Computed values

| Compound | Space group | Method | Result |
|---|---|---|---|
| orthorhombic Ta2CuHS4 | Pmma, orthorhombic | HSE06+D3 | unit cell volume 231.5 Å³; number of atoms in the cell 16 |
| Sc9Al2InN12 | C2/m | PET-OMat-S+D3(BJ) (machine-learned potential) | unit cell volume (48 atoms) 521.0 Å³ |
| orthorhombic PtNi3Pd2Si4 | Amm2, orthorhombic | r²SCAN | unit cell volume 251.3 Å³; number of formula units Z 2 |
| trigonal Sn2CaBa3O8 | P-3m1, trigonal | GGA-PBEsol | unit cell volume 244.3 Å³; number of atoms in the cell 14 |
| NiAg7 | I4/mmm | EAM (force field) | unit cell volume 263.8 Å³; number of formula units Z 2 |
| BiSb3Te6 | Pm | PBE+D3(BJ) | unit cell volume (10 atoms) 320.4 Å³; volume per atom 32.04 Å³ |
| tetragonal CoNb2 | I4/mmm, tetragonal | HSE | unit cell volume (Z = 2) 95.81 Å³; volume per atom 15.97 Å³ |
| L12 ScAl3 | Pm-3m | HSEsol | unit cell volume (Z = 1) 67.28 Å³ |